Gd3Mn2C6 (P63/m) by r2SCAN → density of states at the Fermi level 0.22 per eV per atom
Cu4 Si4 Zr3 (Immm) by r2SCAN → density of states at the Fermi level 0.44 per eV per atom
Ge3 Ni2 Y1 (I4/mmm) by r2SCAN → density of states at the Fermi level 0.48 per eV per atom
Ce1 In1 Pt2 (P63/mmc) by r2SCAN → density of states at the Fermi level 1.14 per eV per atom
Ni1 Ti1 Zr2 (P4mm) by r2SCAN → density of states at the Fermi level 1.07 per eV per atom
Cr1 Cu1 Mn2 N1 (P-4m2) by r2SCAN → density of states at the Fermi level 0.34 per eV per atom
Cr8Ir (I4/mmm) by r2SCAN → density of states at the Fermi level 0.81 per eV per atom
ordered Ta1.5Nb0.5Ru (Cmmm) by r2SCAN → density of states at the Fermi level 0.36 per eV per atom